First-principles data

1. monoclinic K2MoO2S2 (potassium dithiomolybdate) (C2/c), (001) facet, 8.2 Å thick: r2SCAN+rVV10 γ_surf 0.26 J m-2
2. (210) C15 HfMo2 surface: DFT-r2SCAN γ_surf 2.99 J m-2